{"compound": "YNi2Ga2", "space_group": "Fddd", "method": "LDA", "volume of the conventional unit cell (Z = 8) [Å³]": 629.2}
{"compound": "B3 aluminum antimonide", "method": "r2SCAN", "volume of the conventional unit cell [Å³]": 235.7, "number of atoms in the cell": 8}
{"compound": "monoclinic Ga5InSe6", "space_group": "Cm, monoclinic", "method": "PBE+D3(BJ)", "volume of the conventional unit cell (Z = 2) [Å³]": 608.0}
{"compound": "orthorhombic InS6Sb3", "space_group": "Cmc2_1, orthorhombic", "method": "r2SCAN+rVV10", "volume of the conventional unit cell [Å³]": 1044, "number of atoms in the cell": 40, "volume per atom [Å³]": 26.11}
{"compound": "rhombohedral CdMgSTe", "space_group": "R3m, rhombohedral", "method": "revTPSS", "volume of the conventional unit cell (hexagonal axes, 12 atoms) [Å³]": 346.6}
{"compound": "orthorhombic Ni2Rh3Ru", "space_group": "Fddd, orthorhombic", "method": "r2SCAN", "volume of the conventional unit cell (48 atoms) [Å³]": 612.5, "volume per atom [Å³]": 12.76}
{"compound": "InAlSb2", "space_group": "P3m1", "method": "SevenNet-0 (machine-learned potential)", "volume of the conventional unit cell (4 atoms) [Å³]": 133.0}
{"compound": "orthorhombic Co7Pd", "space_group": "Fmmm, orthorhombic", "method": "PBEsol", "volume of the conventional unit cell [Å³]": 354.8, "number of atoms in the cell": 32}
{"compound": "triclinic C22H36CoN6O12", "space_group": "P-1, triclinic", "method": "r2SCAN+rVV10", "volume of the conventional unit cell [Å³]": 642.9, "number of atoms in the cell": 77}
{"compound": "rhombohedral rubidium germanium iodide", "space_group": "R3m, rhombohedral", "method": "r2SCAN", "volume of the conventional unit cell (hexagonal axes, Z = 3) [Å³]": 663.1}
{"compound": "hexagonal BeRu", "space_group": "P6_3/mmc, hexagonal", "method": "r2SCAN", "volume of the conventional unit cell (Z = 6) [Å³]": 127.8}
{"compound": "monoclinic HgPb3S6Sn2", "space_group": "C2/m, monoclinic", "method": "PBEsol", "volume of the conventional unit cell (Z = 2) [Å³]": 581.7, "volume per atom [Å³]": 24.24}
{"compound": "orthorhombic CrO12W3", "space_group": "Pmmm, orthorhombic", "method": "PBE", "volume of the conventional unit cell (Z = 1) [Å³]": 217.2}
{"compound": "Li3La7Fe2O16", "space_group": "Cm", "method": "r2SCAN", "volume of the conventional unit cell (Z = 2) [Å³]": 725.8}
{"compound": "monoclinic BiRb", "space_group": "P2_1/c, monoclinic", "method": "r2SCAN+rVV10", "volume of the conventional unit cell (Z = 16) [Å³]": 1396}
{"compound": "monoclinic As2Ga6P3Sb", "space_group": "Pm, monoclinic", "method": "MACE-MPA-0 (machine-learned potential)", "volume of the conventional unit cell (Z = 1) [Å³]": 277.0}